Computed values

r²SCAN gives NbPd9Sn2 (P4/mmm, no. 123) a formation energy per atom of -0.47 eV per atom.

MS2 predicts that rutile TaO2 (remark: doubtful: it includes the strain energy of another functional's geometry) has a formation energy per atom of -2.55 eV per atom.